First-principles data

Crystal	Space group	System	Method	Result
inverse spinel NiGa2O4	Imma	calculated at 600 K	r2SCAN+U	cubic-to-harmonic force ratio in percent at classical thermal displacements 22; percent 4-phonon contribution to τ⁻¹ of heat-carrying phonons 7; percentage of lattice thermal conductivity from wave-like tunnelling 4
tetragonal AcCuOTe	P4/nmm	-1% biaxial strain parallel to (001)	hybrid DFT (HSE06)	calculated minimum direct band gap 2.230 eV
orthorhombic Y2Pd5Ga5	Pmmm	-	DFT (r2SCAN)	nearest-neighbour Pd–Ga distance 2.57 angstrom; nearest-neighbour Y–Pd distance 2.89 angstrom
tetragonal Cs4US5	I4	-	hybrid DFT (HSE06)	calculated VBM–CBM gap 2.23 eV
triclinic Sr4(BO3)2(O2)	P-1	-	hybrid DFT (HSE06)	calculated VBM–CBM gap 4.88 eV
double perovskite Pb2FeMoO6	-	using the Ba2FeMoO6 cell parameters	DFT (r2SCAN)	electronic DOS in a window of about ±0.2 eV centered on the Fermi energy 0.205 states/eV per atom; spin polarization P close to the Fermi level -100 %; maximum spin magnetic moment on a single atom 3.941 μB
orthorhombic Sn5Ge4Si	Imm2	-	GFN1-xTB (tight binding)	lowest Γ-point phonon frequency excluding acoustic modes (imaginary reported as negative) 16.88 cm⁻¹
orthorhombic La2MgZnS5	Cmc21	-	DFT (r2SCAN)	1D u_rms(La) at 0 K 0.036 angstrom; 1D u_rms(Mg) at 0 K 0.060 angstrom; 1D u_rms(Zn) at 0 K 0.048 angstrom; 1D u_rms(S) at 0 K 0.051 angstrom